GeSCl2 [Pnna, orthorhombic] by r2SCAN+rVV10 → valence-band separation Ev1 − Ev2 0.00 eV
In2TeO6 [P321] by r2SCAN → valence-band separation Ev1 − Ev2 0.00 eV
Bi6UO12 [R-3, rhombohedral] by r2SCAN → valence-band separation Ev1 − Ev2 0.00 eV
Na3PmTb2Te6 [C2/m, monoclinic] by r2SCAN+rVV10 → valence-band separation Ev1 − Ev2 0.00 eV
TlHg2AlCl4 [P1, triclinic] by r2SCAN+rVV10 → valence-band separation Ev1 − Ev2 2.15 eV
BaLa2Sc2O7 [P42/mnm] by r2SCAN → valence-band separation Ev1 − Ev2 0.00 eV
Rb5H3Cl2 [C2/m] by r2SCAN+rVV10 → valence-band separation Ev1 − Ev2 0.17 eV
La2GeTe [R3m] by r2SCAN+rVV10 → valence-band separation Ev1 − Ev2 0.24 eV